Computed values

Within HSE06 with spin–orbit coupling, electrons in AgInGeTe4 (space group I-4) is found to have a maximum power factor per unit relaxation time (PF/τ) at room temperature of 8.3 ×10¹⁰ W/(m K² s), a maximum power factor per unit relaxation time (PF/τ) at 600 K of 24 ×10¹⁰ W/(m K² s) and a maximum power factor per unit relaxation time (PF/τ) at 900 K of 37 ×10¹⁰ W/(m K² s).
Within DFT (r2SCAN), Al4Sr3Zn2 (space group P-6m2, hexagonal) is found to have a R at λ = 450 nm of 46 %, a R at λ = 550 nm of 52 %, a R at λ = 633 nm of 60 % and a R at λ = 650 nm of 61 %.
Within DFT (r2SCAN), amorphous Y0.8Al0.2O1.5 on Si (remark: a learned potential made the glass; this method failed its lab check) is found to have a density ρ of the insulating film of 4.629 g/cm³ and an ε∞ of the gate dielectric of 3.567.
R-3m KSmS2(10-14) on Pnnm In4Te3(010) was studied in r2SCAN+rVV10, where its interfacial work of separation equals 0.28 J m-2, its d_min (film–substrate) equals 2.84 angstrom and its interface dipole equals -1.06 eV.
Within DFT (r2SCAN), CuPtRuTa (space group Pmmm, orthorhombic) is found to have a near-Fermi-level density of states (DOS, window half-width ≈ 0.2 eV) of 0.188 states/eV per atom and a mean Fermi speed of 5.184 10⁵ m/s.
Within r2SCAN with spin–orbit coupling, holes in BaAgInF6 (space group P312) (remark: The holes are so heavy that they may hop rather than move in bands, which the calculation assumes) is found to have a thermopower at 600 K for a doping level of 1e+18 cm⁻³ of 865 μV/K, a thermopower at 600 K for a doping level of 1e+19 cm⁻³ of 667 μV/K, a thermopower at 600 K for a doping level of 1e+20 cm⁻³ of 468 μV/K and a thermopower at 600 K for a doping level of 1e+21 cm⁻³ of 268 μV/K.
C6H5NO5S (space group P-1) was studied in r2SCAN+rVV10, where its Vzz(N) equals 2.19 ×10²¹ V/m², its nitrogen electric field gradient (EFG) asymmetry parameter equals 0.04, its absolute value of the nuclear quadrupole coupling constant of nitrogen equals 1.08 MHz, its highest NQR transition frequency for N equals 0.822 MHz, its Vzz(S) equals 3.04 ×10²¹ V/m² and its sulfur electric field gradient (EFG) asymmetry parameter equals 0.34.
Within r2SCAN shifted to the HSE06 gap, brannerite-type O6V2Zn is found to have a long-wavelength refractive index of 2.30, an electronic contribution to the dielectric constant of 5.31, an index of refraction at 589 nm of 2.41, a static electronic birefringence of 0.223, an optical birefringence at 589 nm of 0.256 and a constringence of 17.
CaCeF6 (space group Fm-3m, cubic) was studied in DFT (r2SCAN), where its electron occupation of the 5d subshell per cerium atom equals 1.1, its normalized first moment of the occupied Ce 5d projected density of states about the VBM equals -1.49 eV, its electron occupation of the 4f subshell per cerium atom equals 0.8, its normalized first moment of the occupied Ce 4f projected density of states about the VBM equals -0.70 eV, its electron occupation of the 2p subshell per fluorine atom equals 5.5 and its normalized first moment of the occupied F 2p projected density of states about the VBM equals -0.72 eV.
Within r2SCAN+rVV10 shifted to the HSE06 gap, BaCeLiSe3 (space group Cmcm, orthorhombic) is found to have a refractive index at 589 nm for light polarized along a of 2.29, a refractive index along the b axis at 589 nm of 2.22 and a refractive index for 589 nm light polarised parallel to the c-axis of 2.25.
Within DFT (r2SCAN), Y2CuInS4 (space group Cmcm) is found to have a dNN(Cu–S) of 2.31 angstrom, a dNN(Y–S) of 2.71 angstrom and a dNN(In–S) of 3.07 angstrom.
Within r2SCAN+U with spin–orbit coupling, electrons in O1-NiO2 (space group P-3m1) (remark: The undoped crystal's own electrons and holes change the coefficient by 10 μV/K or more up to 10¹⁸ per cm³ at 900 K, and the second set's often at heavier doping and lower temperature too. Those values hang on the gap, and on giving electrons and holes the same relaxation time. HSE06 gives these bands a gap of 2.48 eV) is found to have a maximum power factor per unit relaxation time (PF/τ) at room temperature of 24 ×10¹⁰ W/(m K² s), a maximum power factor per unit relaxation time (PF/τ) at 600 K of 63 ×10¹⁰ W/(m K² s) and a maximum power factor per unit relaxation time (PF/τ) at 900 K of 98 ×10¹⁰ W/(m K² s).